Task: estimate the r2SCAN+U+rVV10 result for orthorhombic PbCu2O3 [Pmmn].
Answer: volume 14 Å³ per atom

Q: What does r2SCAN+U+rVV10 give for monoclinic K2VO(SeO4)2 [Cc]?
A: The calculated least direct gap is 1.70 eV.

Task: estimate the r2SCAN meta-GGA result for the amorphous SiO2/BaNi interface (remark: a learned potential made the glass).
Answer: effective work function 2.815 eV and work function of the parted electrode 2.304 eV

Task: estimate the HSE06 + SOC result for holes in iridarsenite (IrAs2).
Answer: Seebeck coefficient at 900 K (doping 1e+18 per cm³) 718 μV/K, Seebeck coefficient at 900 K (doping 1e+19 per cm³) 524 μV/K, Seebeck coefficient at 900 K (doping 1e+20 per cm³) 330 μV/K and Seebeck coefficient at 900 K (doping 1e+21 per cm³) 154 μV/K